DFT results

Formula & Symmetry & Method & Result \\
\hline
hexagonal MgHgSe₂ & No. 186 & r2SCAN meta-GGA & unit cell volume 223.3 Å³; number of atoms in the cell 8 \\
Nd2TcN3 & Immm & r2SCAN meta-GGA & unit cell volume (Z = 2) 176.9 Å³; volume per atom 14.74 Å³ \\
hexagonal NiSmP & No. 194 & r2SCAN meta-GGA & unit cell volume (12 atoms) 212.4 Å³ \\
rhombohedral ScYLa₂O₆ & No. 146 & SevenNet-l3i5+D3(BJ) (machine-learned potential) & unit cell volume (hexagonal axes, 30 atoms) 437.8 Å³ \\